DFT results

compound & space group & theory & result \\
\hline
CsGaS2-mC16 & C2/c & r²SCAN+rVV10 & volume of the unit cell (Z = 4) 482.4 Å³ \\
SnNi$_2$Nb$_8$Si & P422 & DFT-r2SCAN & unit cell volume 201.8 Å³; number of atoms in the cell 12; volume per atom 16.81 Å³ \\